Calculated properties

crystal & symmetry & system & functional & computed bandgap energy [eV] \\
\hline
As$_3$Be$_2$Ge$_2$Sb & C2 & - & G0W0 with spin-orbit coupling & 1.0 \\
CrO$_4$Sn & C2/m & - & hybrid DFT (HSE06) & 1.9 \\
Cs$_2$F$_5$NaORu & I4mm & - & hybrid DFT (HSE06) & 3.4 \\
Lu$_6$O$_2$Pb$_3$ & I4/mmm & on the lattice of La6Pb3O2 & hybrid DFT (HSE06) & 0.0 \\